DFT results

When orthorhombic KRe₃O₂N₄ [Amm2, No. 38] is calculated with r²SCAN+rVV10, the net moment is 0.00 μB per atom. We ran r²SCAN+rVV10 on ecandrewsite (ZnTiO₃) and found that its net moment is 0.00 μB per atom. We ran GGA-PBEsol on monoclinic FrUTaO₆ [P2₁, No. 4] and found that its net moment is 0.00 μB per atom. When rhombohedral LaInI [R3̄m, No. 166] is calculated with r²SCAN, the net moment is 0.00 μB per atom. We ran PBE0 on LiAlF4 [F-43m] and found that its net moment is 0.00 μB per atom. When rhombohedral Cs₂Mg(CO₃)₂ [R3̄m, No. 166] is calculated with r²SCAN+rVV10, the net moment is 0.00 μB per atom. We ran r²SCAN on Ba2CuTeO6 [I4/mmm] and found that its net moment is 0.00 μB per atom. We ran GGA-PBE on CaGdAg2Ge2 [P3m1] and found that its net moment is 0.00 μB per atom. When tetragonal ZnPdCl₅ [I4̄, No. 82] is calculated with GGA-PBE, the net moment is 0.00 μB per atom. We ran HSE06 on rhombohedral K₃P₇ [R3c, No. 161] and found that its net moment is 0.00 μB per atom. We ran r²SCAN on fcc Ge and found that its net moment is 0.00 μB per atom. When cubic PdPb [Pm3̄m, No. 221] is calculated with GGA-PBEsol, the net moment is 0.00 μB per atom. When HfOsAl2 [Fm-3m] is calculated with r²SCAN, the net moment is 0.00 μB per atom. We ran r²SCAN+rVV10 on monoclinic Tl₂BiCu₃Se₄ [P2₁/m, No. 11] and found that its net moment is 0.00 μB per atom. When tetragonal Ta₃Rh₄Al [P4/mmm, No. 123] is calculated with GGA-PBE, the net moment is 0.00 μB per atom. When CsInF2 [C2/c] is calculated with r²SCAN, the net moment is 0.00 μB per atom. When LaRhGe2 [Cmcm] is calculated with r²SCAN, the net moment is 0.00 μB per atom. When cubic HfTc₃B [Pm3̄m, No. 221] is calculated with r²SCAN, the net moment is 0.44 μB per atom. When KLaMg4As4 [C2/c] is calculated with r²SCAN, the net moment is 0.00 μB per atom. We ran r²SCAN on ilmenite-type NaBiO₃ and found that its net moment is 0.00 μB per atom. We ran r²SCAN+rVV10 on tetragonal CsNaS [P4/nmm, No. 129] and found that its net moment is 0.00 μB per atom. We ran r²SCAN+rVV10 on rhombohedral AgP₃Se₆ [R3, No. 146] and found that its net moment is 0.00 μB per atom. When MnAu(SO4)2 [P-1] is calculated with r²SCAN+U, the net moment is 0.33 μB per atom. When rhombohedral K₃Nb₃MoO₁₂ [R3m, No. 160] is calculated with r²SCAN, the net moment is 0.00 μB per atom.